Task: estimate the r2SCAN+U result for CrCsK2O4 in I-42m.
Answer: electron effective mass m_n* (density of states) 1.6 m0, effective conduction band density of states (300 K) 5e+19 cm^-3, energy distance to the next-lowest conduction band with the same spin orientation 1.72 eV, spin splitting between the conduction band edges 0.86 eV, m_h* 7.6 m0 and density-of-states mass m_d* for holes 8.4 m0

Q: What does HSE give for tetragonal AgAlSe2(101) covered by tetragonal CdGeAs2(101), fit 2 (remark: this method missed its lab check)?
A: The electron barrier from AgAlSe2 into CdGeAs2 is -1.25 eV.

Task: estimate the PET-MAD-S 1.6 (machine-learned potential) result for ordered Ba0.75Sr0.25 in C2/m.
Answer: ΔH_f 0.02 eV per atom

Q: What does r²SCAN give for Al9Au4La11 in Cmmm?
A: The orbital-resolved DOS at E_F for La 5d (eV⁻¹ per La atom) is 0.70, the orbital-resolved DOS at E_F for La 4f (eV⁻¹ per La atom) is 0.093, the orbital-resolved DOS at E_F for Au 5d (eV⁻¹ per Au atom) is 0.066 and the orbital-resolved DOS at E_F for Al 3p (eV⁻¹ per Al atom) is 0.33.

Task: estimate the r²SCAN result for GePd6Sc in Amm2.
Answer: unscreened plasma energy of the conduction electrons 4.21 eV, lowest principal unscreened plasma frequency 3.93 eV, LSPR quality factor −ε′/ε″ (λ = 633 nm) 0.19, solar absorptance at zero transmittance 39 %, visible light transmittance of a 10 nm film 22 % and bandwidth of hyperbolic dispersion 0.00 eV

Q: What does r²SCAN give for P substituting for N in CsBiN in C2/m (1 in 8)?
A: The ΔE_sub is 0.46 eV.

Q: What does r2SCAN+U give for Fr2KMo3F12 in R-3m?
A: The E_above_hull is 6 meV atom⁻¹, the crystallographic density D_x is 4.82 g/cc and the E_form (SOC) is -2.904 eV per atom.

Q: What does r²SCAN give for L12 AuPd3?
A: The magnetization is 0.14 T and the spin polarization of the density of states at the Fermi level is -34 %.

Q: What does r²SCAN give for the (11-20) surface of CoRhF6 in R-3 (7.4 Å film)?
A: The surface electron affinity is 7.56 eV.

Task: estimate the r²SCAN result for a (10-12)-oriented N2NbZr surface in P6_3/mmc.
Answer: electron work function 3.50 eV

Task: estimate the r²SCAN result for Fe4NiPt5 in P4/mmm.
Answer: cell volume per atom 13.7 Å^3/atom

Task: estimate the r²SCAN result for BiInO3 in R-3.
Answer: calculated bandgap energy 2.15 eV